Calculated properties

crystal & symmetry & case & functional & remark & result \\
\hline
ZnTe & F-43m & vacancy of Te next to interstitial H & hybrid DFT (HSE06) & v_Te–H_i can rearrange into a lower defect & net spin moment at charge +1 0 Bohr magnetons \\
triclinic C$_{14}$H$_{12}$Cl$_{6}$Si$_{2}$ & P-1, No. 2 & - & r2SCAN+rVV10 shifted to the HSE06 gap & - & static index of refraction (electronic only) 1.77; ion-clamped dielectric constant 3.12; RI at 589 nm 1.80; optical anisotropy Δn in the long-wavelength limit 0.242; Δn(589 nm) 0.271; Abbe number 30 \\
HfTiO4 & P-1 & Ti vacancy & r2SCAN with HSE06 band edges & - & trap level E$_{t}$ − E$_{v}$ (1−/2−) 1.89 eV; trap depth E$_{c}$ − E$_{t}$ (1−/2−) 3.02 eV; trap level E$_{t}$ − E$_{v}$ (2−/4−) 2.15 eV; trap depth E$_{c}$ − E$_{t}$ (2−/4−) 2.77 eV \\
Ni2Au & P-3m1 & - & PET-OMat-S (machine-learned potential) & - & shear modulus (VRH average) 50.34 GPa; aggregate Young's modulus Y (VRH) 137.4 GPa; elastic stiffness coefficient c$_{11}$ 247.3 GPa; elastic stiffness coefficient c$_{12}$ 151.8 GPa; elastic stiffness coefficient c$_{13}$ 116.4 GPa; elastic stiffness coefficient c$_{33}$ 257.0 GPa \\
Sr2EuCu2GaO7 & Ima2 & - & r2SCAN+U & - & per-atom electron population of the occupied Eu(5d) states 1.2; centre of gravity of the occupied Eu 5d states with respect to the top of the valence band -3.37 eV; per-atom electron population of the occupied Eu(4f) states 6.3; centre of gravity of the occupied Eu 4f states with respect to the top of the valence band -1.09 eV; per-atom electron population of the occupied Cu(3d) states 9.2; centre of gravity of the occupied Cu 3d states with respect to the top of the valence band -3.76 eV \\
orthorhombic Ba$_{2}$AlSbSe$_{5}$ & Cmc2$_{1}$, No. 36 & - & r2SCAN+rVV10 & - & C$_{11}$ 84.0 GPa; C$_{12}$ 24.2 GPa; C$_{13}$ 32.6 GPa; C$_{22}$ 59.7 GPa; C$_{23}$ 30.4 GPa; C$_{33}$ 53.5 GPa \\
hexagonal Ca$_{3}$Au$_{2}$AgTl$_{3}$ & P-62m, No. 189 & -1.5% biaxial strain in the (0001) plane & DFT (r2SCAN) & - & ⟨σ$_{∥}$⟩ (tension positive) -1.416 GPa \\
monoclinic antimony(III) sulfide & C2/m, No. 12 & - & r2SCAN with spin–orbit coupling & The undoped crystal's own electrons and holes change the coefficient by 10 μV/K or more up to 10¹⁸ per cm³ at 900 K, and the second set's often at heavier doping and lower temperature too. Those values hang on the gap, and on giving electrons and holes the same relaxation time. r2SCAN usually makes a gap too narrow. HSE06 gives these bands a gap of 1.55 eV & S (undoped, highest-σ direction, 600 K) -638 μV K⁻¹; S (undoped, highest-σ direction, 900 K) -454 μV K⁻¹ \\
monoclinic Cu$_{2}$SiS$_{3}$(010) covered by tetragonal CuAlS$_{2}$(110) & - & - & r2SCAN+rVV10 & - & work of separation (WoS) 1.47 J/m2; shortest nearest-neighbour distance across the interface 2.20 Å; interface dipole (ID) -0.403 eV \\
CaCu2GeSi & I4mm & - & DFT (r2SCAN) & - & interband contribution to ε$_{2}$ at 0.5 eV 25; interband contribution to ε$_{2}$ at 0.75 eV 22; interband contribution to ε$_{2}$ at 1 eV 15; interband contribution to ε$_{2}$ at 1.25 eV 11; interband contribution to ε$_{2}$ at 1.5 eV 9.0; interband contribution to ε$_{2}$ at 2 eV 7.8 \\
monoclinic Ca$_{2}$ScPuO$_{6}$ & P2$_{1}$/c, No. 14 & - & r2SCAN+U & - & average Bader volume per Ca atom 11.9 Å³; average Bader volume per Sc atom 8.4 Å³; average Bader volume per Pu atom 14.4 Å³; average Bader volume per O atom 14.2 Å³ \\
monoclinic Cu$_{2}$NiF$_{6}$ & C2/m, No. 12 & - & hybrid DFT (HSE06) & - & calculated band gap 3.95 eV \\
tetragonal copper iron tin sulphide & I-42m, No. 121 & - & DFT (r2SCAN) & - & highest spin moment in any atom-centred sphere 3.23 Bohr magnetons \\
rhombohedral NiSn(BO$_{3}$)$_{2}$ & R-3, No. 148 & - & r2SCAN+U & - & magnetic moment 0.20 μ_B/atom \\
triclinic MnGe$_{2}$O$_{5}$ & P-1, No. 2 & on the lattice of HgGe2O5 & DFT (r2SCAN) & - & maximum site-projected spin moment 4.566 Bohr magnetons \\
orthorhombic SrNi$_{2}$Si & Pmmn, No. 59 & - & DFT (r2SCAN) & - & reflectivity (450 nm) 46 %; reflectivity (550 nm) 54 %; reflectivity (633 nm) 58 %; reflectivity (650 nm) 59 % \\
LaB3O6 & P21/c & (10-2) surface & DFT (r2SCAN) & - & surface energy γ 1.03 J/m2 \\
orthorhombic Nb$_{3}$CN$_{2}$ & Ima2, No. 46 & - & DFT (r2SCAN) & - & DOS near E$_{F}$ (about ±0.4 eV) 0.262 states/eV per atom \\
monoclinic KPbCoCl$_{5}$ & C2/c, No. 15 & - & r2SCAN+U+rVV10 & - & enthalpy of formation -1.43 eV atom⁻¹ \\
monoclinic C$_{4}$H$_{11}$BBrF$_{4}$N & P2$_{1}$/m, No. 11 & - & r2SCAN+rVV10 & - & enthalpy of formation -0.87 eV atom⁻¹ \\
orthorhombic La$_{2}$FeNiSi$_{2}$ & Pccm, No. 49 & - & DFT (r2SCAN) & - & V/N 20.3 Å³ per atom \\
hcp hafnium metal & - & +1% biaxial strain in the (10-10) plane, other dimensions held & DFT (PBEsol) & - & DOS near E$_{F}$ (about ±0.2 eV) 0.827 states/eV per atom; mean carrier speed at the Fermi energy 3.847 10⁵ m/s; intraband plasma frequency ω$_{p}$ (isotropic average) 4.151 eV; ρ × λ (directional average) 13.89 10⁻¹⁶ Ω m²; ΔE vs. the undeformed cell 3.763 meV per atom; ⟨σ$_{∥}$⟩ (tension positive) 2.664 GPa \\
tetragonal KSr$_{2}$TiTa$_{3}$Ru$_{8}$Sn$_{4}$ & P4/mmm, No. 123 & - & r2SCAN+rVV10 & - & mean specific surface energy of the Wulff polyhedron 0.61 J/m2; relative area of the most exposed facet family in the Wulff construction 76 %; ECS flatness 6.1; elongation of the Wulff shape 1; ECS sphericity 0.56; energy of formation of a 5 nm nanocrystal -0.285 eV atom⁻¹ \\
rhombohedral vanadium(IV) sulfide & R-3m, No. 166 & - & DFT (r2SCAN) & - & magnon bandwidth 397 meV \\